Within PBEsol+DMFT, a (0001) slab of Pt3V (P6_3/mmc) (6.7 Å film) is found to have an electronic specific-heat coefficient γ of 12.596 mJ/(mol K²). Zn3RhLa4 (Pmm2) was studied in PBEsol+DMFT, where its electronic specific-heat coefficient γ equals 16.896 mJ/(mol K²). ordered Ge0.5Sn0.5O2 (P2/c) was studied in PBEsol, where its softest optical mode frequency at q = 0 (negative if unstable) equals 147.3 cm⁻¹, its mean coefficient of linear thermal expansion at T = 300 K equals 4.948 10⁻⁶/K, its Grüneisen parameter at 300 K equals 1.085, its Cp (300 K) equals 54.60 J/(mol K) and its entropy S at T = 298.15 K equals 47.97 J/(mol K). Within PBEsol+DMFT, MgCu2WN4 (I-42m) (+1.5% uniaxial strain along [100]) is found to have an electronic specific-heat coefficient γ of 10.808 mJ/(mol K²). Within r2SCAN, Y2Si4CN6 (P21/c) is found to have a 50 K vibrational entropy of 9 J/(mol K), a 100 K vibrational entropy of 35 J/(mol K), a 200 K vibrational entropy of 104 J/(mol K), a 298 K vibrational entropy of 172 J/(mol K), a 600 K vibrational entropy of 342 J/(mol K) and a 1000 K vibrational entropy of 493 J/(mol K). Within r2SCAN+U, K2Mn3As3O12 (C2/c) is found to have a formation energy relative to the convex hull of 0.0 meV per atom, an electronic density of states at the Fermi level N(E_F) of 0.05 per eV per atom, an unenhanced Sommerfeld coefficient γ of 2.4 mJ/(mol K²) and a calculated density of 4.22 g/cm^3. As measured, K2Mn3As3O12 (C2/c) has a density of 4.28 g/cm³ (directly measured density). Rb8OF6 (Fm-3m) was studied in a learned potential, quasi-harmonic to first order, at constant pressure, on a structure that the potential relaxed and DFT didn't, where its heat capacity at constant pressure at 300 K by a learned potential equals 372 J/(mol K). Within PBEsol+DMFT, Ag3Ir6Ru (P3m1) is found to have an electronic specific-heat coefficient γ of 20.49 mJ/(mol K²).